crystal & space group & theory & unit cell volume (Z = 4) [Å³] \\
\hline
orthorhombic Cu₂ZnGeS₂Se₂ & Fmm2 & PET-OMat-S (machine-learned potential) & 663.0 \\